Computed values

PBEsol+DMFT run on CrPt in P4/mmm, -3% axial strain along [001] at fixed cross-section finished: electronic specific heat coefficient = 27.18 mJ/(mol K²)
PBEsol run on Ni2PdSn in P4/mmm finished: linear CTE α_avg (300 K) = 12.02 ×10⁻⁶ K⁻¹, Grüneisen constant γ at 300 K = 2.266, constant-pressure heat capacity at 300 K = 98.36 J/(mol K), 298.15 K entropy = 135.72 J/(mol K)
r2SCAN run on Li2Ba2TcO6 in R-3m finished: E_above_hull = 51 meV per atom, cohesive energy per atom = 5.09 eV/atom, DOS at the Fermi level = 0.21 per eV per atom, Sommerfeld parameter γ from the bare DOS at EF = 5.4 mJ/(mol K²), theoretical density = 5.54 g/cm³
r2SCAN run on Y6SiAs2S3 in C2/m finished: E_above_hull = 18 meV per atom, cohesive energy per atom = 5.59 eV/atom, DOS at the Fermi level = 0.25 per eV per atom, Sommerfeld parameter γ from the bare DOS at EF = 7.2 mJ/(mol K²), theoretical density = 4.83 g/cm³
PBEsol+DMFT run on Nb3MoCN2 in Imm2 finished: electronic specific heat coefficient = 7.322 mJ/(mol K²)
r2SCAN+rVV10 run on NpPdBi in F-43m finished: E_above_hull = 0.0 meV per atom, cohesive energy per atom = 4.69 eV/atom, DOS at the Fermi level = 0.04 per eV per atom, Sommerfeld parameter γ from the bare DOS at EF = 0.27 mJ/(mol K²), theoretical density = 11.86 g/cm³, ΔHf (incl. SOC) = -0.640 eV/atom
r2SCAN run on V12CrGe3 in Pmmm finished: E_above_hull = 5 meV per atom, cohesive energy per atom = 4.74 eV/atom, DOS at the Fermi level = 0.87 per eV per atom, Sommerfeld parameter γ from the bare DOS at EF = 32.8 mJ/(mol K²), theoretical density = 6.94 g/cm³
PBEsol+DMFT run on Fe2P in Pnma finished: electronic specific heat coefficient = 28.593 mJ/(mol K²)